Crystal & Space group & Theory & Formation energy [eV per atom] \\
\hline
BaCa2F & Fd-3m & r2SCAN+rVV10 & -1.53 \\
CaCu$_{2}$Zn$_{2}$ & I4/mmm & r²SCAN & -0.16 \\
Ba$_{3}$GeSe$_{4}$ & Pm & r2SCAN+rVV10 & -1.78 \\
BaCaCu$_{2}$P$_{2}$ & P$\bar{3}$m1 & r²SCAN & -0.94 \\